DFT results

Within r2SCAN+rVV10 with HSE06 band edges, the Cmcm Ca₃VN₃(100)/Pm-3m Sr₃BiN(100) interface is found to have a conduction-band offset (film minus the substrate) of 0.82 eV. F-43m CdS(100) on F-43m CdSe(100), fit 4 was studied in r2SCAN+rVV10 with HSE06 band edges (remark: this method missed its lab check), where its conduction-band offset (film minus the substrate) equals 0.21 eV.